DFT results

crystal, space group, method, result
Tl4Ge3Br12, I4/mmm, HSEsol, unit cell volume 1144 Å³; number of formula units Z 2
chromium diboride, R-3m, MACE-MPA-0 (machine-learned potential), "unit cell volume (hexagonal axes, Z = 6) 141.1 Å³"
mitrofanovite Pt3Te4, -, r2SCAN+rVV10, "unit cell volume (hexagonal axes, 21 atoms) 497.3 Å³"
ordered Sn0.25Si0.75, P2/m, DFT-PBEsol, unit cell volume (8 atoms) 185.0 Å³
AlB3N3As, Cm, DFT-r2SCAN, unit cell volume 167.4 Å³; number of atoms in the cell 16; volume per atom 10.46 Å³
BaAu2PbTe4, I222, r2SCAN+SOC, unit cell volume (16 atoms) 572.7 Å³
double perovskite La2ZnRhO6, -, PET-OMat-S (machine-learned potential), unit cell volume 255.7 Å³; number of atoms in the cell 20
TaNbFe, Fmmm, DFT-PBEsol, unit cell volume (Z = 8) 364.9 Å³
Cu5Ag, P-6m2, EAM (force field), unit cell volume (Z = 1) 78.34 Å³; volume per atom 13.06 Å³
Tl3TmU3O12, R-3m, DFT-r2SCAN, unit cell volume (hexagonal axes) 931.4 Å³; number of formula units Z 3
caesium oxide, P42/mnm, DFT (LDA), unit cell volume 189.1 Å³; number of atoms in the cell 6
Ba11Sr4YO16, I4/mmm, r2SCAN0, unit cell volume (64 atoms) 1245 Å³
Zr2CN, Pmmn, DFT-PBEsol, unit cell volume 196.3 Å³; number of atoms in the cell 16
Ni2SnO4, Cmmm, r2SCAN+U, unit cell volume (Z = 2) 157.2 Å³
Sr2CoO2Br2, I4/mmm, r2SCAN+rVV10, unit cell volume 269.8 Å³; number of atoms in the cell 14
Ga4Al2P4SbAs, Cmmm, SevenNet-l3i5 (machine-learned potential), unit cell volume 435.1 Å³; number of atoms in the cell 24
Ga6PAs2Sb3, P3m1, DFT-PBEsol, unit cell volume 301.5 Å³; number of atoms in the cell 12
Nb6Mn5Ru, Immm, DFT-r2SCAN, unit cell volume 347.7 Å³; number of atoms in the cell 24; volume per atom 14.49 Å³
Y4O, Pm-3m, DFT-r2SCAN, unit cell volume 125.1 Å³; number of atoms in the cell 5
PbZnSeTe, R3m, DFT-PBEsol, unit cell volume (hexagonal axes) 396.2 Å³; number of atoms in the cell 12
Mg4In3Bi, Pmma, DFT-r2SCAN, unit cell volume 382.7 Å³; number of formula units Z 2
CoPtCu6, P-6m2, PET-OMat-S (machine-learned potential), unit cell volume (Z = 1) 98.60 Å³
Ge3Te2I2, R-3m, r2SCAN+rVV10, "unit cell volume (hexagonal axes, 21 atoms) 632.7 Å³"
VWO4, P2/c, r2SCANh, unit cell volume 132.5 Å³; number of formula units Z 2
InAl2P3, Cmc21, CHGNet 0.3.0 (machine-learned potential), unit cell volume 533.2 Å³; number of atoms in the cell 24
silicon diselenide, P42/mnm, DFT-PBEsol, unit cell volume 125.5 Å³; number of formula units Z 2; volume per atom 20.92 Å³
Ru3Pt, Imm2, r2SCAN+rVV10, unit cell volume 110.4 Å³; number of atoms in the cell 8; volume per atom 13.81 Å³
SnSi2, P3m1, DFT-PBEsol, unit cell volume 147.1 Å³; number of atoms in the cell 6
Zn6Se5Te, P3m1, DFT-r2SCAN, unit cell volume (12 atoms) 284.4 Å³
BYF, C2/m, r2SCAN+rVV10, unit cell volume (Z = 2) 303.6 Å³
Fr2NaAt, P4/mmm, r2SCAN+rVV10, unit cell volume (4 atoms) 246.7 Å³
TiMoS2Se2, P3m1, PBE+D3(BJ), unit cell volume (Z = 1) 114.1 Å³